Computed values

## SrRu2O6 (P-31m, no. 162)
PET-MAD-S 1.6 (machine-learned potential) results
volume of the conventional unit cell (Z = 1): 122.7 Å³

## Hg3Zn3TeS2Se3 (P31m, no. 157)
DFT (PBE) results
volume of the conventional unit cell: 319.5 Å³
number of formula units Z: 1

## BaPdGeSi2 (I4mm, no. 107)
DFT (r2SCAN) results
volume of the conventional unit cell (Z = 2): 206.7 Å³

## PuSn3 (Pm-3m, no. 221)
DFT-LDA results
remark: not the ground state
volume of the conventional unit cell (4 atoms): 93.83 Å³
volume per atom: 23.46 Å³

## NaUBr6 (C2)
r²SCAN+U results
volume of the conventional unit cell (16 atoms): 579.7 Å³
volume per atom: 36.23 Å³

## Fe5Ni3 (P4/mmm, no. 123)
DFT (r2SCAN) results
volume of the conventional unit cell: 91.52 Å³
number of atoms in the cell: 8
volume per atom: 11.44 Å³

## Hf4Ni7Ge6 (Im-3m, no. 229)
MACE-MPA-0 (machine-learned potential) results
volume of the conventional unit cell: 493.5 Å³
number of formula units Z: 2

## wurtzite InAs (P63mc)
DFT (PBE) results
volume of the conventional unit cell: 118.6 Å³
number of formula units Z: 2

## Mg4InSn (P4/mmm, no. 123)
MS-B86bl results
volume of the conventional unit cell (6 atoms): 159.2 Å³
volume per atom: 26.54 Å³

## GeSnSTe (P4/mmm)
DFT (PBEsol) results
volume of the conventional unit cell: 101.3 Å³
number of formula units Z: 1
volume per atom: 25.31 Å³

## spinel FeCr2S4 (Fd-3m)
DFT (PBE) results
volume of the conventional unit cell: 969.1 Å³
number of atoms in the cell: 56

## Zr2TaWC4 (P-1)
DFT (PBEsol) results
volume of the conventional unit cell: 92.14 Å³
number of atoms in the cell: 8

## Cd5HgSe6 (P-3m1, no. 164)
DFT-LDA results
volume of the conventional unit cell (12 atoms): 264.0 Å³

## Hf3FeGa3Ge2 (P-62m, no. 189)
DFT (r2SCAN) results
volume of the conventional unit cell: 148.8 Å³
number of formula units Z: 1

## HfTa3Si2C6 (P3m1, no. 156)
MS-PBEl results
volume of the conventional unit cell: 158.3 Å³
number of formula units Z: 1
volume per atom: 13.19 Å³

## HfPtS2Se2 (P2/m, no. 10)
MACE-MPA-0+D3(BJ) (machine-learned potential) results
volume of the conventional unit cell: 129.3 Å³
number of atoms in the cell: 6
volume per atom: 21.55 Å³